Simulation summary

[r²SCAN+rVV10] C6H4INS2 (space group P212121): unit cell volume (56 atoms) = 786.8 Å³
[r2SCAN] ErRhIn5 (space group P4/mmm): unit cell volume (Z = 1) = 157.6 Å³
[PET-MAD-S 1.6+D3(BJ) (machine-learned potential)] Tl2PbSnICl5 (space group Pmmm): cell volume V (10 atoms) = 360.5 Å³, volume per atom = 36.05 Å³
[PW91] Cs2GeI6 (space group Fm-3m): unit cell volume = 1584 Å³, number of formula units Z = 4
[r²SCAN+D3(BJ)] Ru2PtAl3 (space group Cmmm): unit cell volume (Z = 2) = 159.4 Å³, volume per atom = 13.29 Å³
[PBE+D3(BJ)] Se (space group C2/m): unit cell volume (6 atoms) = 131.7 Å³, volume per atom = 21.95 Å³
[PET-OMat-S (machine-learned potential)] hexagonal V2N: cell volume V (Z = 3) = 94.97 Å³
[PET-OMat-S (machine-learned potential)] Mn4SiGe3 (space group R3): conventional cell volume (hexagonal axes, 24 atoms) = 316.1 Å³
[HSE06] V2PdAu (space group P4/mmm): volume of the unit cell (Z = 1) = 57.38 Å³
[PET-OMat-S (machine-learned potential)] WGa12 (space group Im-3): cell volume V = 460.6 Å³, number of formula units Z = 2, volume per atom = 17.72 Å³
[HSE06] NbZn4 (space group R-3m): unit cell volume (hexagonal axes, Z = 3) = 235.2 Å³, volume per atom = 15.68 Å³
[r²SCAN+rVV10] NaCaMnH6 (space group F-43m): unit cell volume (36 atoms) = 357.1 Å³
[r2SCAN] Ti2BC (space group Cmcm): conventional cell volume = 168.3 Å³, number of formula units Z = 4
[PBE] RbAu (space group Fm-3m): volume of the unit cell (Z = 4) = 362.2 Å³
[r2SCAN] PdGe (space group P63/mmc): volume of the unit cell (4 atoms) = 67.43 Å³
[r²SCAN+rVV10] cubic RbPbCl3: unit-cell volume = 176.8 Å³, number of formula units Z = 1